With r2SCAN, we obtain for NbCoP2 (Pnma) a density of electronic states at ε_F of 0.47 per eV per atom.

Calculations on hole carriers in Sr2InAlS5 (Cmc2_1) with HSE06+SOC yield a thermoelectric power at 600 K and a carrier density of 1e+18 cm⁻³ of 769 uV/K, a thermoelectric power at 600 K and a carrier density of 1e+19 cm⁻³ of 571 uV/K, a thermoelectric power at 600 K and a carrier density of 1e+20 cm⁻³ of 374 uV/K and a thermoelectric power at 600 K and a carrier density of 1e+21 cm⁻³ of 185 uV/K.

With HSE06, we obtain for Na2AgP (Cmcm) a theoretical largest energy gap near the Fermi level of 1.259 eV and a theoretical E_gap (HOMO-LUMO) of 1.259 eV.

Calculations on NbRhP (P-62m) with r2SCAN yield a Nb 4d electron count per atom (filled states) of 4.3, an occupied Nb 4d band center relative to the Fermi level of -2.94 eV, a Rh 4d electron count per atom (filled states) of 8.2, an occupied Rh 4d band center relative to the Fermi level of -3.47 eV, a P 3p electron count per atom (filled states) of 3.5 and an occupied P 3p band center relative to the Fermi level of -5.35 eV.

Calculations on tetragonal barium peroxide (I4/mmm) with r2SCAN yield a r2SCAN band gap before spin-orbit correction of 2.69 eV.

With WC, we obtain for PtAg3 (Pm-3m) an average Fermi velocity of 8.446 10⁵ m/s.

Calculations on LaTa4Ge2 (Cmmm) with r2SCAN yield a C_abs/V of a small sphere in water (400–700 nm) of 14 μm²/μm³ and a C_abs/V of a small sphere in water (700–1350 nm) of 5.4 μm²/μm³.

With r2SCAN, we obtain for Rh2HfAl (I4/mmm) a theoretical band gap in the presence of spin-orbit coupling of 0.00 eV.

Calculations on C4H4IN3 (Cmce) with r²SCAN+rVV10 yield a V_zz(I) of 113 ×10²¹ V/m², an asymmetry parameter η of the I EFG tensor of 0.13, an unsigned quadrupole coupling constant (QCC) of I of 1884 MHz and a maximum iodine nuclear quadrupole resonance (NQR) frequency of 563 MHz.

Calculations on Ca2ZrO4 (I4/mmm) with rigid-ion Morse (force field) (remark: without LO-TO splitting) yield an ω_max(Γ) of 978 cm-1.

Calculations on a Cd_Cu center in stannite copper cadmium germanium selenide (I-42m) with HSE06 (remark: further charges may be stable) yield a transition level ε(0/+) measured from the VBM of 0.85 eV and a transition level ε(0/+) measured down from the CBM of 0.00 eV.

Calculations on FeCo3Si8 (Pm-3m) (spin-orbit: if heavy) with isotropic Eliashberg theory in r²SCAN yield an isotropic Eliashberg T_c of 5.5 K.